{"compound": "MnNb2", "space_group": "I4/mmm, No. 139", "method": "MACE-MPA-0 (machine-learned potential)", "formation energy [eV per atom]": -0.08}
{"compound": "C8H9BrN2O4", "space_group": "P-1", "method": "r2SCAN+rVV10", "field gradient Vzz (Br) [×10²¹ V/m²]": 77.6, "field gradient's asymmetry (Br)": 0.10, "quadrupole coupling size (Br) [MHz]": 579, "highest NQR line (Br) [MHz]": 290}
{"compound": "ZnMgTe2", "space_group": "P-4m2, No. 115", "system": "native Mg interstitial (Mg(i)), under the most favorable growth conditions for the defect", "method": "r2SCAN+rVV10 with HSE06 band edges", "formation energy with Fermi level in mid gap [eV]": 1.69}
{"compound": "Mg2SeS", "space_group": "R-3m, No. 166", "method": "HSE", "limited density-of-states mass of the electrons in HSE06 [mₑ]": 1.66}